According to HSE06, Ni3Pa2O8 (C2/m) has a calculated least direct gap of 4.00 eV and a calculated band gap with spin-orbit coupling of 3.85 eV.